DFT results

ZnCr2O4 [Fd-3m]; r²SCAN+U; phonon free energy F_ph(50 K) 75 meV per atom; phonon free energy F_ph(100 K) 74 meV per atom; phonon free energy F_ph(200 K) 68 meV per atom; phonon free energy F_ph(298 K) 56 meV per atom; phonon free energy F_ph(600 K) -16 meV per atom; phonon free energy F_ph(1000 K) -167 meV per atom
Zr6O [P-31m, #162]; r2SCAN; phonon free energy F_ph(50 K) 34 meV per atom; phonon free energy F_ph(100 K) 31 meV per atom; phonon free energy F_ph(200 K) 13 meV per atom; phonon free energy F_ph(298 K) -15 meV per atom; phonon free energy F_ph(600 K) -144 meV per atom; phonon free energy F_ph(1000 K) -373 meV per atom
BaLa2O4 [Fd-3m]; r2SCAN; phonon free energy F_ph(50 K) 42 meV per atom; phonon free energy F_ph(100 K) 39 meV per atom; phonon free energy F_ph(200 K) 24 meV per atom; phonon free energy F_ph(298 K) 0.0 meV per atom; phonon free energy F_ph(600 K) -117 meV per atom; phonon free energy F_ph(1000 K) -329 meV per atom
gallium sesquisulfide [Imm2, #44]; r2SCAN; phonon free energy F_ph(50 K) 42 meV per atom; phonon free energy F_ph(100 K) 39 meV per atom; phonon free energy F_ph(200 K) 24 meV per atom; phonon free energy F_ph(298 K) 0.0 meV per atom; phonon free energy F_ph(600 K) -116 meV per atom; phonon free energy F_ph(1000 K) -329 meV per atom
B2S2O9 [C2, #5]; r²SCAN+rVV10; phonon free energy F_ph(50 K) 118 meV per atom; phonon free energy F_ph(100 K) 117 meV per atom; phonon free energy F_ph(200 K) 112 meV per atom; phonon free energy F_ph(298 K) 103 meV per atom; phonon free energy F_ph(600 K) 48 meV per atom; phonon free energy F_ph(1000 K) -72 meV per atom
PdGeSeS2 [C2/m]; r²SCAN+rVV10; phonon free energy F_ph(50 K) 39 meV per atom; phonon free energy F_ph(100 K) 35 meV per atom; phonon free energy F_ph(200 K) 18 meV per atom; phonon free energy F_ph(298 K) -9 meV per atom; phonon free energy F_ph(600 K) -133 meV per atom; phonon free energy F_ph(1000 K) -356 meV per atom
Pt3Si [C2/m]; r2SCAN; phonon free energy F_ph(50 K) 29 meV per atom; phonon free energy F_ph(100 K) 24 meV per atom; phonon free energy F_ph(200 K) 2 meV per atom; phonon free energy F_ph(298 K) -31 meV per atom; phonon free energy F_ph(600 K) -175 meV per atom; phonon free energy F_ph(1000 K) -425 meV per atom
Co4MnSe8 [F-43m, #216]; r2SCAN; phonon free energy F_ph(50 K) 33 meV per atom; phonon free energy F_ph(100 K) 30 meV per atom; phonon free energy F_ph(200 K) 12 meV per atom; phonon free energy F_ph(298 K) -16 meV per atom; phonon free energy F_ph(600 K) -144 meV per atom; phonon free energy F_ph(1000 K) -374 meV per atom